First-principles data

Within DFT-PBEsol, ordered Ta$_{1.5}$Nb$_{0.5}$O$_{5}$ in Pm is found to have a unit cell volume of 193.3 Å³ and a number of atoms in the cell of 14.
Within Stillinger-Weber (force field), Cd2HgS3 in P3m1 is found to have a volume of the unit cell (6 atoms) of 149.6 Å³.
Within DFT-r2SCAN, AuBrRb$_{2}$ in R$\bar{3}$m is found to have a unit cell volume (hexagonal axes) of 503.1 Å³, a number of formula units Z of 3 and a volume per atom of 41.92 Å³.
InSb in Pmmn was studied in DFT (LDA) (remark: doubtful), where its volume of the unit cell equals 107.8 Å³ and its number of formula units Z equals 2.
C$_{2}$CuV$_{5}$ in Immm was studied in BEEF-vdW, where its volume of the unit cell (16 atoms) equals 181.2 Å³ and its volume per atom equals 11.33 Å³.
half-Heusler PtSbSc was studied in DFT-PBEsol, where its unit cell volume (Z = 4) equals 251.5 Å³.
Within r2SCAN+U, HgNbO$_{3}$ in R$\bar{3}$ is found to have a unit cell volume (hexagonal axes) of 639.6 Å³, a number of formula units Z of 6 and a volume per atom of 21.32 Å³.
Within DFT-PBEsol, NaCaLaBr6 in P312 is found to have a unit cell volume of 295.7 Å³, a number of atoms in the cell of 9 and a volume per atom of 32.85 Å³.
Within DFT-r2SCAN, As$_{2}$BaGeO$_{8}$ in C2/m is found to have a volume of the conventional unit cell of 336.0 Å³ and a number of formula units Z of 2.
Within DFT (LDA), Al$_{3}$GaP$_{6}$Sc$_{2}$ in P31m is found to have a unit cell volume (12 atoms) of 259.0 Å³.
CuRbSe$_{3}$Zr in Cmcm was studied in HSE06+D3, where its unit cell volume (Z = 4) equals 567.6 Å³.
Within r2SCAN+rVV10, half-Heusler MgPdSb in F-43m is found to have a cell volume V of 246.7 Å³, a number of atoms in the cell of 12 and a volume per atom of 20.56 Å³.
Within PET-OMat-S (machine-learned potential), FeNi$_{2}$Pt in R$\bar{3}$m is found to have a cell volume V (hexagonal axes) of 150.4 Å³, a number of atoms in the cell of 12 and a volume per atom of 12.53 Å³.
KScSe2 in P-3m1 was studied in DFT-PBEsol, where its volume of the unit cell (4 atoms) equals 102.3 Å³ and its volume per atom equals 25.56 Å³.
Cd$_{2}$SSe in P$\bar{4}$m2 was studied in DFT-PBE, where its volume of the conventional unit cell equals 112.3 Å³, its number of formula units Z equals 1 and its volume per atom equals 28.07 Å³.
ordered Mg$_{0.5}$Zn$_{0.5}$Te in R3m was studied in DFT-PBEsol, where its unit cell volume (hexagonal axes) equals 366.7 Å³, its number of atoms in the cell equals 12 and its volume per atom equals 30.56 Å³.
Hg$_{2}$P$_{2}$Ra in P$\bar{3}$m1 was studied in DFT-PBEsol, where its unit cell volume (Z = 1) equals 129.6 Å³.
IrLaSi$_{2}$ in Cmcm was studied in DFT-r2SCAN, where its conventional cell volume (16 atoms) equals 311.4 Å³.
Within DFT-PBEsol, BaCa2MgSi2O8 in P-3 is found to have a volume of the conventional unit cell of 171.9 Å³, a number of atoms in the cell of 14 and a volume per atom of 12.28 Å³.
Within MS-PBEl, zircon LuO$_{4}$V is found to have a unit cell volume of 314.4 Å³, a number of formula units Z of 4 and a volume per atom of 13.10 Å³.
MgSrZn$_{2}$ in Amm2 was studied in DFT-r2SCAN, where its volume of the unit cell (8 atoms) equals 199.5 Å³.
AsGeW in C2/m was studied in PET-MAD-S 1.6 (machine-learned potential), where its unit cell volume equals 202.8 Å³ and its number of atoms in the cell equals 12.
In2AlSb3 in P3m1 was studied in PBE+D3, where its cell volume equals 406.3 Å³ and its number of formula units Z equals 2.
gamma-N$_{5}$P$_{3}$ was studied in DFT-PBE, where its unit cell volume (Z = 2) equals 155.0 Å³.
Within PBE+D3(BJ), PtS$_{2}$Se$_{2}$Zr in P2/m is found to have a unit cell volume of 127.3 Å³ and a number of formula units Z of 1.
BiLaO$_{6}$Sc$_{2}$ in I$\bar{4}$2m was studied in SevenNet-l3i5 (machine-learned potential), where its unit cell volume equals 268.3 Å³ and its number of atoms in the cell equals 20.
Within RPBE, B1 HfN is found to have a unit cell volume of 95.13 Å³ and a number of formula units Z of 4.
Co$_{4}$In$_{2}$Pd$_{2}$Sc$_{3}$Sn in Immm was studied in BEEF-vdW, where its cell volume equals 392.4 Å³ and its number of formula units Z equals 2.
alpha-PbO2-type GeO2 in Pbcn was studied in SevenNet-0 (machine-learned potential), where its unit cell volume equals 114.2 Å³ and its number of atoms in the cell equals 12.
C14H9I in Pnma was studied in rVV10, where its volume of the conventional unit cell (96 atoms) equals 1060 Å³.
Sr in Fm$\bar{3}$m was studied in r2SCAN+D4, where its cell volume (4 atoms) equals 226.6 Å³.
AgGaP$_{2}$Se$_{6}$ in C2 was studied in rev-vdW-DF2, where its volume of the conventional unit cell equals 476.8 Å³, its number of formula units Z equals 2 and its volume per atom equals 23.84 Å³.